{"compound": "ScCuGe", "space_group": "P-62m", "system": "(20-21) surface", "method": "DFT-r2SCAN", "surface energy [J/m2]": 1.52}
{"compound": "gallium selenide (GaSe)", "space_group": "I-4, no. 82", "system": "(001) surface", "method": "r2SCAN+rVV10", "surface energy [J/m2]": 0.50}
{"compound": "Fe1 Pt4(100)", "space_group": "I4/m, no. 87", "system": "film 6.1 angstroms in thickness", "method": "DFT-PBEsol", "surface energy [J/m2]": 2.55}
{"compound": "Ga6 Mg5(010)", "space_group": "Cmmm, no. 65", "method": "DFT-r2SCAN", "surface energy [J/m2]": 0.92}
{"compound": "Mg2 Sr3(110)", "space_group": "P4/mmm, no. 123", "system": "film 11.8 angstroms in thickness", "method": "r2SCAN+SOC", "surface energy [J/m2]": 0.48}
{"compound": "Ir7 N2 Ti9(110)", "space_group": "Pm-3m, no. 221", "method": "DFT-r2SCAN", "surface energy [J/m2]": 2.41}
{"compound": "X2-scandium oxyorthosilicate(11-1)", "method": "DFT-r2SCAN", "surface energy [J/m2]": 1.20}
{"compound": "B-gadolinium oxide(401)", "method": "DFT-r2SCAN", "surface energy [J/m2]": 0.99}
{"compound": "Ga(NO2)(NO3)4", "space_group": "C2", "system": "(11-2) surface", "method": "r2SCAN+rVV10", "remark": "may be polar", "surface energy [J/m2]": 0.25}
{"compound": "Cs2 Ga1 In1 Se4(100)", "space_group": "C2, no. 5", "method": "DFT-r2SCAN", "surface energy [J/m2]": 0.19}
{"compound": "half-Heusler DyNiBi(100)", "system": "a half layer of Ni termination above DyBi", "method": "DFT-r2SCAN", "surface energy [J/m2]": 1.21}
{"compound": "Au3 Pd4 Sn2(010)", "space_group": "C2/m, no. 12", "system": "film 8.3 angstroms in thickness", "method": "PET-OMat-S (machine-learned potential)", "surface energy [J/m2]": 0.94}